Computed values

Crystal; Space group; Method; Result
orthorhombic MgIn₂GaSn₂ intermetallic; Ibam; r²SCAN; "Sn-site V_zz -6.97 ×10²¹ V/m²; Sn-site field-gradient asymmetry parameter 0.24"
orthorhombic CsAuSe (cesium gold selenide); Cmcm; r²SCAN; ΔE_f -0.90 eV per atom
monoclinic BaSr₂Sn₃O₉ (barium strontium tin oxide); C2; r²SCAN; "Ba-site V_zz -4.54 ×10²¹ V/m²; Ba-site field-gradient asymmetry parameter 0.71; magnitude of the Ba quadrupole coupling constant 25.9 MHz; highest Ba NQR frequency 14.0 MHz"
rhombohedral MgHg₂Zn₂S₅ (magnesium mercury zinc sulfide); R3m; DSH; theoretical smallest valence-to-conduction band gap at the same k-point 2.124 eV